Calculated properties

compound, system, functional, surface formation energy [J/m²]
monoclinic NbTe2, (20-1)-oriented surface, r2SCAN+rVV10, 0.2